Calculated properties

crystal, space group, method, result
MgNaRb₂F₆, Fm3̄m, DFT (r2SCAN), cell volume V (Z = 4) 604.9 Å³; volume per atom 15.12 Å³
Ni₁₆Mg₆Si₇, Fm3̄m, DFT (r2SCAN), cell volume V 1404 Å³; number of atoms in the cell 116